Calculated properties

a learned potential, harmonic, at constant volume, on a structure that the potential relaxed and DFT didn't gives As2FeMnNa (P4_2/mmc, tetragonal) (element: Na) a harmonic vibrational heat capacity at T = 298 K using a machine-learning force field (MLFF) of 117.5 J/(mol K).

PBEsol, harmonic, at constant volume predicts that LaNaS2 (P-3m1, trigonal) has an isochoric heat capacity at T = 298 K from harmonic lattice dynamics (DFT-PBEsol) of 94.4 J/(mol K).

PBEsol gives O8P2ScY (I-4m2, tetragonal) a direction-averaged optical dielectric constant of 3.605, an average linear CTE at 300 K of 5.307 ×10⁻⁶ K⁻¹, an in-plane (⊥ c) coefficient of linear thermal expansion at 300 K of 4.958 ×10⁻⁶ K⁻¹, a linear expansion coefficient α∥c at 300 K of 6.005 ×10⁻⁶ K⁻¹, a Gruneisen gamma at 300 K of 0.957 and a constant-pressure heat capacity at 300 K of 200.0 J/(mol K).

a learned potential, quasi-harmonic to first order, at constant pressure, on a structure that the potential relaxed and DFT didn't gives B2Co2La (P2_1/c, monoclinic) a heat capacity at constant pressure at 300 K by a learned potential of 101.5 J/(mol K).

PET-OMAD-S (machine-learned potential) gives Ag2AlLi (Fm-3m, cubic) a softest optical mode frequency at q = 0 (negative if unstable) of 103.5 1/cm, an average linear CTE at 300 K of 20.82 ×10⁻⁶ K⁻¹, a Gruneisen gamma at 300 K of 1.995, a constant-pressure heat capacity at 300 K of 94.40 J/(mol K) and an entropy at 298.15 K of 133.32 J/(mol K).

a learned potential, harmonic, at constant volume, on a structure that the potential relaxed and DFT didn't gives La2PbSe4 (I-42d, tetragonal) a harmonic vibrational heat capacity at T = 298 K using a machine-learning force field (MLFF) of 170.1 J/(mol K).

PET-OMAD, anharmonic (SCPH), at 300 K (on a structure that the potential relaxed and DFT didn't) gives ordered Cs0.2K0.8Br (Immm, orthorhombic) (temperature: 300) a V(300 K) from SCPH with an ML potential of 39.05 Å3/atom and a MLP-based SCPH phonon entropy Sph at 300 K of 103.2 J/(mol K).

PBEsol, harmonic gives BBeNb (P6_3/mmc, hexagonal) a ratio of upper to lower edge frequency of the lowest phonon band gap (PBEsol, 1 if no gap) of 1.56, a zero-point vibrational energy calculated with PBEsol of 91.0 meV atom⁻¹, a vibrational entropy at 298 K (PBEsol) of 36.9 J/(mol K) and an isochoric heat capacity at T = 298 K from harmonic lattice dynamics (DFT-PBEsol) of 47.7 J/(mol K).

PBEsol, harmonic, at constant volume gives Ca4Ge6Pd7 (Im-3m, cubic) (element: Pd) an isochoric heat capacity at T = 298 K from harmonic lattice dynamics (DFT-PBEsol) of 403 J/(mol K).

PBEsol gives Ag2Sc (I4/mmm, tetragonal) an entropy at 298.15 K of 113.52 J/(mol K).

PET-OMAD-S (machine-learned potential) gives Co4HfZrSi4 (Cmmm) an average linear CTE at 300 K of 8.135 ×10⁻⁶ K⁻¹, a Gruneisen gamma at 300 K of 1.675, a constant-pressure heat capacity at 300 K of 214.8 J/(mol K) and an entropy at 298.15 K of 232.8 J/(mol K).

PET-OMat, quasi-harmonic to first order, at constant pressure (on a structure that the potential relaxed and DFT didn't) gives NdRu2B2 (Fddd) a heat capacity at constant pressure at 300 K by a learned potential of 103.0 J/(mol K).

PET-OMAD-S (machine-learned potential) predicts that Ge5Si (I-4m2, tetragonal) has a softest optical mode frequency at q = 0 (negative if unstable) of 74.73 1/cm, an average linear CTE at 300 K of 5.465 ×10⁻⁶ K⁻¹, a Gruneisen gamma at 300 K of 0.665, a constant-pressure heat capacity at 300 K of 136.50 J/(mol K) and an entropy at 298.15 K of 182.52 J/(mol K).

PBE predicts that fcc Ca has an average linear CTE at 300 K of 20.93 ×10⁻⁶ K⁻¹, a Gruneisen gamma at 300 K of 1.098, a constant-pressure heat capacity at 300 K of 25.69 J/(mol K) and an entropy at 298.15 K of 42.92 J/(mol K). As measured, Ca (Fm-3m) has a linear thermal expansion coefficient of 22 10⁻⁶/K (fcc, 298 K), a Grüneisen parameter of 1.2, a heat capacity of 25.31 J/(mol K) (α, fcc, 298 K) and a standard entropy of 41.59 J/(mol K) (single crystal, 298 K).

a learned potential, harmonic, at constant volume, on a structure that the potential relaxed and DFT didn't gives I3La (P6_3/m, hexagonal) a harmonic vibrational heat capacity at T = 298 K using a machine-learning force field (MLFF) of 98.0 J/(mol K). In the lab, I3La (Cmcm) shows a heat capacity of 23.899 cal/(mol K) (298 K).

PBEsol predicts that layered LiO2Rh (R-3m, rhombohedral) has an entropy at 298.15 K of 69.04 J/(mol K).

PET-OMAD-S (machine-learned potential) predicts that zircon-type O4VY has a softest optical mode frequency at q = 0 (negative if unstable) of 106.6 1/cm, an average linear CTE at 300 K of 4.016 ×10⁻⁶ K⁻¹, a Gruneisen gamma at 300 K of 0.671, a constant-pressure heat capacity at 300 K of 112.20 J/(mol K) and an entropy at 298.15 K of 116.22 J/(mol K). As measured, it has a linear thermal expansion coefficient of 7.3 10⁻⁶/K and a heat capacity of 115 J/(mol K) (zircon, 298 K).

PBE predicts that fluorite CaF2 (4 GPa) has a softest optical mode frequency at q = 0 (negative if unstable) of 263.9 1/cm, an average linear CTE at 300 K of 15.66 ×10⁻⁶ K⁻¹, a Gruneisen gamma at 300 K of 1.675, a constant-pressure heat capacity at 300 K of 66.72 J/(mol K) and an entropy at 298.15 K of 67.50 J/(mol K). In the lab, CaF2 (Fm-3m) at ambient pressure shows a Grüneisen parameter of 1.9 (298 K, from thermal expansion, thermal and elastic data) and a heat capacity of 16 cal/(mol K) (273 to 303 K, average over range). In the lab, CaF2 (fluorite, Fm-3m) at ambient pressure shows a linear thermal expansion coefficient of 19.5 10⁻⁶/K (273 to 373 K) and a standard entropy of 68.6 J/(mol K) (298.15 K).

PBEsol predicts that HfPtSi (F-43m, cubic) has a softest optical mode frequency at q = 0 (negative if unstable) of 183.9 1/cm, a direction-averaged optical dielectric constant of 15.31, an average linear CTE at 300 K of 6.158 ×10⁻⁶ K⁻¹, a Gruneisen gamma at 300 K of 1.554, a constant-pressure heat capacity at 300 K of 69.87 J/(mol K) and an entropy at 298.15 K of 94.59 J/(mol K).

PET-OMAD-S (machine-learned potential) gives ordered Cs0.25K0.75Cl (Pm-3m, cubic) an average linear CTE at 300 K of 37.81 ×10⁻⁶ K⁻¹, a Gruneisen gamma at 300 K of 1.630, a constant-pressure heat capacity at 300 K of 51.64 J/(mol K) and an entropy at 298.15 K of 94.12 J/(mol K).

PET-OMAD-S (machine-learned potential) gives LiAlTe2 (I-42d) a softest optical mode frequency at q = 0 (negative if unstable) of 44.17 1/cm, an average linear CTE at 300 K of 12.71 ×10⁻⁶ K⁻¹, a Gruneisen gamma at 300 K of 0.859, a constant-pressure heat capacity at 300 K of 91.76 J/(mol K) and an entropy at 298.15 K of 142.84 J/(mol K).

PET-OMAD-S (machine-learned potential) predicts that ordered AlSb0.75P0.25 (P-43m, cubic) has an average linear CTE at 300 K of 3.735 ×10⁻⁶ K⁻¹, a Gruneisen gamma at 300 K of 0.463, a constant-pressure heat capacity at 300 K of 44.80 J/(mol K) and an entropy at 298.15 K of 61.00 J/(mol K).

a learned potential, quasi-harmonic to first order, at constant pressure, on a structure that the potential relaxed and DFT didn't predicts that Ir3In3Pb4 (Im-3m) has a heat capacity at constant pressure at 300 K by a learned potential of 249 J/(mol K).

LDA predicts that ordered SrTe0.25S0.75 (Pm-3m, cubic) has a direction-averaged optical dielectric constant of 5.412, an average linear CTE at 300 K of 14.44 ×10⁻⁶ K⁻¹, a Gruneisen gamma at 300 K of 1.580, a constant-pressure heat capacity at 300 K of 48.82 J/(mol K), an entropy at 298.15 K of 74.62 J/(mol K) and a polarization-averaged long-wavelength refractive index of 2.326.